Computed values

DFT-PBE predicts that HgZn3S4 (Cm, no. 8) has a unit cell volume of 348.2 Å³ and a number of formula units Z of 2.